First-principles data

tetragonal Ru4GaGe3 (#123) / r2SCAN+rVV10 / E_f -0.3 eV atom⁻¹
CeCo2P2 (I4/mmm) / DFT (r2SCAN) / centroid of the occupied P 3p PDOS (E_F = 0) -4.86 eV
cubic HfTaMnFe (#216) / DFT (r2SCAN) / unscreened plasma energy of the conduction electrons 3.02 eV / lowest bulk plasmon energy 20.67 eV / total solar absorptance of an opaque surface 46 % / visible light transmittance of a 10 nm film 14 % / ⟨ε_2^inter⟩ (800–2500 nm) 23
triclinic Tl5NpS5 (#2) / r2SCAN+rVV10 / volume per atom 28 A^3/atom
trigonal CsOs(PO4)2 (#147) / r2SCAN shifted to the HSE06 gap / refractive index extrapolated to infinite wavelength 1.87 / optical dielectric constant 3.50 / refractive index at a wavelength of 589 nm 1.99 / long-wavelength birefringence 0.047 / birefringence (λ = 589 nm) 0.144 / energy at which direct absorption first reaches 1 per micrometre 2.45 eV
tetragonal Cd2SbBr (#122) / r2SCAN+rVV10 / minimum cadmium–antimony bond distance d_min 2.72 angstrom / minimum cadmium–bromine bond distance d_min 2.91 angstrom
orthorhombic BaZnO2 (100) surface (#33), thickness t = 15.8 Å / HISS / surface IP 4.1 eV
rhombohedral Ti3MoSi4C8 (#160), under an applied pressure of 6 GPa / DFT (r2SCAN) / volume change -2.811 %